Simulation summary

compound; symmetry; functional; remark; result
Ca₂Ga₂Al₂Se₇S; Pm; PET-OMat-S (machine-learned potential); -; "volume of the conventional unit cell 372.2 Å³; number of formula units Z 1"
Na5BaI7; Cmcm; r²SCAN+rVV10; -; volume of the conventional unit cell (Z = 4) 1838 Å³
cubic perovskite yttrium monoaluminate; Pm3̄m; DFT (PBE); -; "volume of the conventional unit cell 51.40 Å³; number of formula units Z 1"
Rb₂K₃LiO₂Te; Pmm2; r2SCAN meta-GGA; -; "volume of the conventional unit cell (9 atoms) 274.0 Å³; volume per atom 30.45 Å³"
IrCu₂Al₃; Cmmm; DFT (PBEsol); -; "volume of the conventional unit cell 156.8 Å³; number of atoms in the cell 12; volume per atom 13.07 Å³"
Ag₃SBr (silver sulfobromide); Fmm2; DFT-LDA; -; "volume of the conventional unit cell 823.9 Å³; number of atoms in the cell 40"
Cs₂RbSbBr₆; P2₁/c; r²SCAN+rVV10; -; "volume of the conventional unit cell 805.8 Å³; number of formula units Z 2"
Sn3Bi2; Pn-3m; DFT-LDA; -; "volume of the conventional unit cell 363.5 Å³; number of atoms in the cell 10; volume per atom 36.35 Å³"
HfO₂ (hafnium(IV) oxide); Pca2₁; DFT (PBE); -; volume of the conventional unit cell (Z = 4) 136.9 Å³
CaYCo₂Ge₂; P3̄m1; HSEsol; -; "volume of the conventional unit cell 108.4 Å³; number of formula units Z 1; volume per atom 18.06 Å³"
Cs₂OsCl₅F; I4mm; r²SCAN+rVV10; -; volume of the conventional unit cell (Z = 2) 509.0 Å³
Cd₅Zn₂S₆Se; R3m; DFT-LDA; -; "volume of the conventional unit cell (hexagonal axes) 949.4 Å³; number of atoms in the cell 42; volume per atom 22.60 Å³"
alpha-titanium; -; DFT-LDA; -; volume of the conventional unit cell (2 atoms) 32.13 Å³
Y₂AuAg₃; P4mm; r2SCAN meta-GGA; -; "volume of the conventional unit cell 126.8 Å³; number of formula units Z 1"
ilmenite lithium metaniobate; -; PW91; -; volume of the conventional unit cell (hexagonal axes, Z = 6) 343.9 Å³
Nb₃CAs; Cmcm; N12; -; "volume of the conventional unit cell (Z = 4) 284.9 Å³; volume per atom 14.24 Å³"
perovskite BaZrS3; Pnma; DFT (PBE); -; "volume of the conventional unit cell (Z = 4) 505.9 Å³; volume per atom 25.29 Å³"
In₄AlAsSb₄; R3m; r2SCAN meta-GGA; -; volume of the conventional unit cell (hexagonal axes, 30 atoms) 979.8 Å³
ZrGeF₆; P2/c; r²SCAN+rVV10; -; "volume of the conventional unit cell 208.2 Å³; number of formula units Z 2"
Tl₂SiCl₆; Fm3̄m; r²SCAN+rVV10; -; volume of the conventional unit cell (Z = 4) 881.3 Å³
LiMnVO₄; Cmcm; r2SCAN meta-GGA; not the ground state; "volume of the conventional unit cell 312.2 Å³; number of atoms in the cell 28"
LiPt₂CdH; P4/mmm; r2SCAN meta-GGA; -; volume of the conventional unit cell (Z = 1) 64.05 Å³
PtHgSi₂; P3̄m1; DFT (PBEsol); -; "volume of the conventional unit cell (Z = 1) 74.88 Å³; volume per atom 18.72 Å³"
Li2MgZrO4; I-4m2; r2SCAN meta-GGA; -; "volume of the conventional unit cell 158.6 Å³; number of atoms in the cell 16"